At the r2SCAN+DMFT at 600 K with U = 5 eV, J = 0.64 eV and a fixed double counting level, MoMnRh6 (space group P-6m2) (u: 5.0, j: 0.64, double counting: fixed, bands: r2scan, kelvin: 600) shows a magnetic ions' share of the states at the poorer edge of the gap by DMFT, taken as 0 if there is no gap or a wide band sets it of 0.00 %.
According to r2SCAN+rVV10 and r2SCAN, K<sub>7</sub>TaAs<sub>4</sub> (space group Pmn2<sub>1</sub>, orthorhombic) has a strongest infrared line of 213 cm-1, a strongest infrared line's intensity of 300 km/mol, a total infrared intensity of 1791 km/mol and a highest polar longitudinal frequency of 253 cm-1.
At the DFT (r2SCAN) level, HfVSn (space group I4/mmm, tetragonal) shows a volume of 19.2 Å³/atom.
At the hybrid DFT (HSE06) level, LaPdCuZn (space group R3m, rhombohedral) shows a theoretical band gap of 0.00 eV.
At the r2SCAN+D3(BJ)-ATM level, a (10-10)-oriented CsVI<sub>3</sub> surface (space group P6<sub>3</sub>/mmc, hexagonal) (film thickness 20.7 Å) (remark: not the ground state) shows a surface ionization energy of 3.84 eV.
According to r2SCAN+U, LiCaVF<sub>6</sub> (space group P312, trigonal) has an isochoric specific heat at 298 K of 0.886 J/(g K).
At the DFT (r2SCAN) level, chalcopyrite magnesium germanium diarsenide shows a largest Pockels coefficient of 4.87 pm/V, a largest n3r of 154 pm/V and a largest n3r over the permittivity along the field of 12.7 pm/V.
At the r2SCAN + spin-orbit coupling level, diantimony triselenide (Sb<sub>2</sub>Se<sub>3</sub>) (space group P2<sub>1</sub>/m, monoclinic) (remark: The undoped crystal's own electrons and holes change the coefficient by 10 μV/K or more up to 10¹⁸ per cm³ at 600 K and up to 10¹⁹ at 900 K, and the second set's often at heavier doping and lower temperature too. Those values hang on the gap, and on giving electrons and holes the same relaxation time. r2SCAN usually makes a gap too narrow. HSE06 gives these bands a gap of 0.42 eV) shows a undoped conductivity over relaxation time (best conducting, 600 K) of 0.43 ×10¹⁸ per Ω m s, a undoped conductivity over relaxation time (best conducting, 900 K) of 1.7 ×10¹⁸ per Ω m s, a undoped conductivity over relaxation time (second, 300 K) of 0.012 ×10¹⁸ per Ω m s, a undoped conductivity over relaxation time (second, 600 K) of 0.31 ×10¹⁸ per Ω m s and a undoped conductivity over relaxation time (second, 900 K) of 1.2 ×10¹⁸ per Ω m s.